Calculated properties

Task: estimate the HSE06 result for Ag2InF5 (No. 63).
Answer: high-frequency dielectric constant 2.34, refractive index n 1.53, linear birefringence 0.044, reflectivity below the band gap 0.044 and electronic contribution to the polarizability 10.2 Å³ per formula unit

Task: estimate the r2SCAN+rVV10 result for Cs4GeSb2Cl12 (No. 166).
Answer: average partial charge on cesium by Bader partitioning 0.89 e, average partial charge on germanium by Bader partitioning 1.19 e, average partial charge on antimony by Bader partitioning 1.66 e and average partial charge on chlorine by Bader partitioning -0.67 e

Q: What does r2SCAN give for HfSn2 (No. 63)?
A: The Sn–Sn nearest-neighbor distance is 2.94 angstrom and the Hf–Sn nearest-neighbor distance is 3.00 angstrom.

Task: estimate the r2SCAN result for HfCoRu2B (P4/mmm).
Answer: rigidity modulus 134 GPa, Young modulus 338 GPa, Poisson's ratio ν 0.26, volumetric mass density 11.5 g/cm³, bulk modulus (K) 232 GPa and universal anisotropy index A^U 0.32

Q: What does r2SCAN+SOC give for Ca2ScPd3As4 (No. 115)?
A: The electronic density of states near the Fermi level (within about 0.4 eV) is 0.365 states/eV per atom.

Task: estimate the r2SCAN result for Zr3Mo5N3 (P4/mmm).
Answer: rigidity modulus 143 GPa and Young modulus 362 GPa

Q: What does r2SCAN+rVV10 give for Rb3Fe2S4 (No. 62)?
A: The mean atomic volume is 27 Å³ per atom.

Task: estimate the r2SCAN result for SrAg3Ga3 (No. 166).
Answer: imaginary part of the interband dielectric function at 3 eV 9.8 and imaginary part of the interband dielectric function at 5 eV 3.7